According to r²SCAN, Hf8C4N3 (space group C2/m) has a plasma frequency of 3.77 eV, an rms band velocity at the Fermi level of 5.80 ×10⁵ m/s, a ρ0λ product of 21.8 ×10⁻¹⁶ Ω m², a minimum plasma energy ħω_p of 3.58 eV, a Drude plasma energy (maximum over directions) of 4.03 eV and a ρλ product along the best axis of 19.5 ×10⁻¹⁶ Ω m².

According to r²SCAN, Hf2Ni2InBi (space group I-42d) has an average self-force constant of Hf of 166 N/m, an average self-force constant of Ni of 147 N/m, an average self-force constant of In of 155 N/m and an average self-force constant of Bi of 182 N/m.

According to vdW-DF2, magnesium hexafluorostannate (space group P312) has a compression modulus of 50 GPa.

According to PET-MAD-S 1.6 (machine-learned potential), Zr2AgSi (space group P4/mmm) has a lowest zone-center optical phonon frequency (negative if imaginary) of 106.0 cm⁻¹.

According to r²SCAN, ZrSiAs (space group P4/nmm) has a barycentre of the filled part of the As 4p band referenced to the Fermi energy of -2.55 eV.

According to r²SCAN+rVV10, TlAuZrSe3 (space group P21/m) has a Tl 6s orbital occupancy per atom of 1.9, a barycentre of the filled part of the Tl 6s band referenced to the valence band edge Ev of -4.84 eV, a Tl 6p orbital occupancy per atom of 1.0, an Au 5d orbital occupancy per atom of 9.6, a barycentre of the filled part of the Au 5d band referenced to the valence band edge Ev of -4.29 eV and a Zr 4d orbital occupancy per atom of 2.7.

At the r²SCAN+rVV10 level, AuSn(10-11)/TiSe2(0001) shows a work of separation per unit area of 0.69 J/m², a minimum atom–atom distance between film and substrate of 2.62 Å and a Φ(film) − Φ(substrate) of -0.86 eV.

At the r²SCAN level, scandium monosilicide (space group Pnma) shows a mean formation energy of a set of vacancies of 2.13 eV.

According to r²SCAN, Sr2PdPt4Si3 (space group P-4m2) has a principal EFG component Vzz at the Sr site of 2.56 ×10²¹ V/m², an electric field gradient asymmetry η at the strontium nucleus of 0.08, an unsigned quadrupole coupling constant (QCC) of Sr of 18.9 MHz, a frequency of the uppermost Sr NQR line of 3.15 MHz and an electric field gradient asymmetry η at the palladium nucleus of 0.00.

According to r²SCAN, Na2LiInF6 (space group P21/c) has an In 5s orbital occupancy per atom of 0.4, a barycentre of the filled part of the In 5s band referenced to the valence band edge Ev of -3.62 eV, an In 5p orbital occupancy per atom of 0.5, a barycentre of the filled part of the In 5p band referenced to the valence band edge Ev of -2.02 eV, a F 2p orbital occupancy per atom of 5.7 and a barycentre of the filled part of the F 2p band referenced to the valence band edge Ev of -0.92 eV.

At the DD-RSH-CAM level, fluorine substituting for tellurium (F_Te) in Ba2OTe (space group P4/nmm) shows a (+/0) level relative to the valence band maximum of 2.96 eV and a (+/0) level's depth below the conduction band minimum of 0.25 eV.

At the r²SCAN level, Y2HfNbN4 (space group P2/m) shows a G of 157 GPa, a Young's modulus E of 385 GPa, a Poisson's coefficient ν of 0.22, a mass density of 8.34 g cm⁻³, a bulk modulus under hydrostatic loading of 230 GPa and an elastic anisotropy index Aᵁ of 0.14.

At the r²SCAN level, Mo4Rh2CoNi (space group Pmm2) (1 + 1 superlattice) shows a cell volume per atom of 13.7 A^3/atom.

At the r²SCAN level, Ba2Sc2O5 (space group P4/mmm) (on the lattice of Ba2In2O5) shows an average distance from each atom to its closest neighbor of 2.250 Å and an average Sc-site bond length (5 nearest neighbors) of 2.102 Å.

According to r²SCAN+SOC, Mg3PtAl3Ge2 (10-10) (space group P-62m) (5.8 Å thick layer) has an E_surf of 1.06 J/m².

According to r²SCAN, the Al_Ca–Ca_Al double antisite in calcium thioaluminate (space group Fddd) (charge: 0) (remark: ends as another defect, in which an exchanged atom lies far from the site that it was given) has an E_f (close antisite pair) of 3.12 eV.

At the r²SCAN level, Y2Sc2BiP (space group I4mm) shows a Fermi-level DOS including spin-orbit effects of 0.58 per eV per atom.

At the r²SCAN+rVV10 level, Cu2Au2Se7 (space group P-1) shows a mean net atomic charge of Cu from Bader analysis of 0.44 e, a mean net atomic charge of Au from Bader analysis of 0.15 e and a mean net atomic charge of Se from Bader analysis of -0.17 e.

At the r²SCAN+rVV10 level, La2NI2Br (space group C2/m) shows a cell volume per atom of 31.4 A^3/atom.

According to r²SCAN, TiNiPd3 (space group C2/m) has a real part ε1 of the complex permittivity for 633 nm light of 3.3 and an imaginary part of the relative permittivity at 633 nm of 33.

According to r²SCAN+rVV10, KSn6Ge24MoTe32 (space group R3m) (remark: the magnetic order is undecided) has a largest site-resolved magnetic moment of 2.24 μB, a net magnetization of 0.02 T and an energy advantage of parallel spin alignment over the best alternative arrangement of 0.0 meV per magnetic atom.

At the LDA level, La2Se2HF (space group P-6m2) shows an average high-frequency dielectric constant of 7.300, a long-wavelength index of refraction (isotropic average) of 2.702 and a birefringence (ne − no) of 0.023.

At the r²SCAN+rVV10 level, C2H3BF4LiN (space group P21/c) shows a formation energy relative to the convex hull of 178 meV per atom, a cohesive energy Ec of 4.83 eV/atom and a mass density of 1.73 g cm⁻³.

At the r²SCAN level, UAuGa (space group P63/mmc) shows a perceptual lightness L* of 81, a color coordinate a* of 1, a CIE 1976 b* coordinate of 0.00 and a CIELAB chroma C* of 1.

At the HSE06 with r²SCAN's spin-orbit shift level, the 2D heterostructure ZrSSe/WSe2 shows a calculated energy gap of the bottom layer of 1.720 eV and a calculated energy gap of the top layer of 1.376 eV.

According to r²SCAN and r²SCAN+rVV10, AgCu2TaSe4 (space group P-42m) has a maximum Pockels coefficient r_max of 0.46 pm/V, a largest product of the cubed refractive index and the Pockels coefficient of 7.14 pm/V and a max. EO figure of merit n³r/εr (εr parallel to the field) of 1.10 pm/V.

According to RS-DDH, Cd2GeTe4 (space group I-4) has a calculated band gap of 1.21 eV.

At the PBEsol level, TlAsSe2 (space group R3m) shows a lowest zone-center optical phonon frequency (negative if imaginary) of 49.83 cm⁻¹.

At the revTPSS level, cadmium germanium diphosphide chalcopyrite ((001) plane strained biaxially by -0.5%) shows a calculated band gap of 1.03 eV. Measurements on unstrained CdGeP2 (chalcopyrite, I-42d) find a band gap of 1.72 eV (298 K, direct).

At the r²SCAN level, Eu8In3 (space group P-1) shows an In 5p orbital occupancy per atom of 2.4 and a barycentre of the filled part of the In 5p band referenced to the Fermi energy of -0.98 eV.

At the r²SCAN with HSE06 band edges level, zirconium substituting for yttrium (Zr_Y) in yttrium sesquisulfide (space group Pnma) (4c position, (x, y, z) = (0.01, 0.25, 0.19)) shows a (+/0) level relative to the valence band maximum of 1.43 eV and a (+/0) level's depth below the conduction band minimum of 0.02 eV.

According to HSE06, Cl on O's site next to Y on Zr's site in monoclinic ZrO2 (space group P21/c) (remark: shallow levels aren't counted) has a max. stable charge state of 4 e and a lowest stable charge state of -1 e.